DFT results

Within hybrid DFT (HSE06), Fe₅Pb in P-3m1 is found to have a frequency of the lowest Γ-point optical mode (negative values denote imaginary frequencies) of 101.8 cm-1. Within DFT (r2SCAN), ordered CdS₀.₅Se₀.₅ in I4₁/amd (ε_biax = +1.5% in the (001) plane, all other strains zero) is found to have a frequency of the lowest Γ-point optical mode (negative values denote imaginary frequencies) of 40.25 cm-1.